Calculated properties

compound; symmetry; system; theory; result
Ni5AgIn9; P31m; neutral indium-on-nickel antisite (next to 8 In and 3 Ni), 30-atom cell, chemical potentials of the pure elements; DFT-PBEsol; E_f 1.79 eV
Nb2BN; Cmcm; -; DFT-PBEsol; heat of formation -1.07 eV atom⁻¹
Hf2ZrAlN; Cmcm; -; DFT-r2SCAN; "EFG Vzz (Hf) 14.3 ×10²¹ V/m²; EFG asymmetry parameter η at the Hf site 0.30; modulus of the hafnium nuclear quadrupole coupling e²Qq/h 1162 MHz; highest-frequency Hf NQR line 247 MHz; EFG Vzz (Zr) 13.0 ×10²¹ V/m²; EFG asymmetry parameter η at the Zr site 0.29"
Ba3As2S7; C2/c; -; DFT-HSE06; theoretical energy band gap 2.99 eV